First-principles data

With DFT (r2SCAN), we obtain for IrAuIn4 in P4/mmm an E_above_hull of 0.0 meV per atom, an atomisation energy per atom of 3.67 eV/atom, a DOS at the Fermi level of 0.46 per eV per atom, a γ_band of 6.54 mJ/(mol K²), a D_calc of 10.49 g/cm³ and a ΔHf (incl. SOC) of -0.320 eV/atom.

Calculations on tetragonal praseodymium palladium oxide (PrPd₂O₄) in I4₁/a with DFT (r2SCAN) yield an E_above_hull of 0.0 meV per atom, a DOS at the Fermi level of 0.55 per eV per atom, a γ_band of 9.10 mJ/(mol K²), a D_calc of 7.78 g/cm³ and a net magnetisation without the 4f contribution of 0.31 μB per formula unit.

With r2SCAN+rVV10, we obtain for BiSb3 in Pmm2 an E_above_hull of 15 meV per atom, an atomisation energy per atom of 2.73 eV/atom, a DOS at the Fermi level of 0.07 per eV per atom, a γ_band of 0.64 mJ/(mol K²), a D_calc of 7.48 g/cm³ and a ΔHf (incl. SOC) of 0.024 eV/atom.

Calculations on monoclinic intermetallic Sc₄Zn₂In₅ in P2/m with DFT (r2SCAN) yield an E_above_hull of 37 meV per atom, an atomisation energy per atom of 3.28 eV/atom, a DOS at the Fermi level of 0.62 per eV per atom, a γ_band of 15.9 mJ/(mol K²) and a D_calc of 6.26 g/cm³.